With hybrid DFT (HSE06), we obtain for rhombohedral AcI₂F in R3m, #160 a computed monolayer energy gap of 4.39 eV.
Calculations on rhombohedral BaCaN in R3m, #160 with r²SCAN+rVV10 yield a computed monolayer energy gap of 0.00 eV.
With r²SCAN+rVV10, we obtain for monoclinic CuSbSe₂ in Pm, #6 a computed monolayer energy gap of 0.59 eV and a computed lowest single-layer direct bandgap of 0.64 eV.
Calculations on monoclinic CaHAsO₄·2H₂O in Cc, #9 with r²SCAN+rVV10 yield a computed monolayer energy gap of 5.07 eV and a computed lowest single-layer direct bandgap of 5.09 eV.
Calculations on AgSeF5 in Pnma with hybrid DFT (HSE06) yield a computed monolayer energy gap of 5.09 eV.
With hybrid DFT (HSE06), we obtain for monoclinic CdSn₂Cl₆ in C2/m, #12 a computed monolayer energy gap of 4.00 eV.
With hybrid DFT (HSE06), we obtain for monoclinic ScPaTe₄ in C2/m, #12 a computed monolayer energy gap of 1.76 eV.
Calculations on trigonal YAgP₂S₆ in P-31c, #163 with r²SCAN+rVV10 yield a computed monolayer energy gap of 2.50 eV and a computed lowest single-layer direct bandgap of 2.52 eV.
Calculations on monoclinic Co₃CrO₈ in C2/m, #12 with r²SCAN+U+rVV10 yield a computed monolayer energy gap of 0.66 eV and a computed single-layer minimum direct E_g (same spin channel) of 0.74 eV.
Calculations on hexagonal NbSe₂ in P6₃/mmc, #194 with r²SCAN+rVV10 yield a computed monolayer energy gap of 0.08 eV and a computed single-layer minimum direct E_g (same spin channel) of 1.25 eV.
With hybrid DFT (HSE06), we obtain for orthorhombic PbTe in Cmcm, #63 a computed monolayer energy gap of 1.67 eV.
With hybrid DFT (HSE06), we obtain for PbO in Pbcm a computed monolayer energy gap of 3.74 eV.
Calculations on monoclinic NiSnSe₄ in C2/m, #12 with hybrid DFT (HSE06) yield a computed monolayer energy gap of 0.68 eV.
Calculations on rhombohedral P₂TeS₆ in R3, #146 with hybrid DFT (HSE06) yield a computed monolayer energy gap of 2.30 eV.
Calculations on W4PCl11 in P1 with hybrid DFT (HSE06) yield a computed monolayer energy gap of 1.36 eV.
Calculations on C2H6O6P2Pu in P21/c with hybrid DFT (HSE06) yield a computed monolayer energy gap of 3.22 eV.
With r²SCAN+rVV10, we obtain for tetragonal NiCoTe₂ in P-4m2, #115 a computed monolayer energy gap of 0.00 eV.
With hybrid DFT (HSE06), we obtain for monoclinic CrPSe₃S in C2/m, #12 a computed monolayer energy gap of 1.43 eV.
With r²SCAN+rVV10, we obtain for Nb2PtSe4S2 in C2/m a computed monolayer energy gap of 0.00 eV.
With hybrid DFT (HSE06), we obtain for monoclinic RbNbOBr₄ in C2, #5 a computed monolayer energy gap of 2.88 eV.
With hybrid DFT (HSE06), we obtain for monoclinic Bi(TeO₃)I in P2₁/c, #14 a computed monolayer energy gap of 3.52 eV.
With hybrid DFT (HSE06), we obtain for triclinic NiSb₂F₁₂ in P-1, #2 a computed monolayer energy gap of 6.08 eV.
Calculations on triclinic Na₂B₂O₄(OH)₄·6H₂O in P-1, #2 with hybrid DFT (HSE06) yield a computed monolayer energy gap of 5.70 eV.
Calculations on triclinic NiTa₂F₁₂ in P-1, #2 with hybrid DFT (HSE06) yield a computed monolayer energy gap of 6.39 eV.
With hybrid DFT (HSE06), we obtain for rhombohedral Ge₃As₂Te₆ in R-3m, #166 a computed monolayer energy gap of 0.46 eV.